DFT results

[r²SCAN] Hf4GaC3 (P63/mmc): DOS at E_F with SOC = 0.15 per eV per atom
[r²SCAN] MoPd4Pt3 (Pmmn): DOS at E_F with SOC = 0.90 per eV per atom